* LiHg2Br5 [P1]: r2SCAN+rVV10 Li-site V$_{zz}$ -0.031 ×10²¹ V/m², quadrupole asymmetry parameter for lithium 0.93, modulus of the lithium nuclear quadrupole coupling e²Qq/h 0.030 MHz, highest zero-field quadrupole resonance frequency of the Li nuclei 0.017 MHz
* F$_{6}$Na$_{2}$Se [P$\bar{3}$1m]: r2SCAN meta-GGA E$_{f}$ -2.3 eV per atom
* C$_{10}$H$_{24}$AlNO [P$\bar{1}$]: r2SCAN+rVV10 electron density-of-states effective mass 2.6 m_0, effective density of states in the conduction band at 300 K 1.1e+20 cm^-3, energy distance from the lowest conduction band to the next 0.08 eV, valence-band hole effective mass 3.1 m_0, m*$_{DOS}$,h 5.4 m_0, VB effective density of states at 300 K 3.1e+20 cm^-3
* CaCuLa [Cmcm]: r2SCAN meta-GGA ΔE$_{hull}$ 19 meV/atom, cohesive energy of the solid 3.39 eV per atom, crystallographic density D$_{x}$ 4.33 g cm⁻³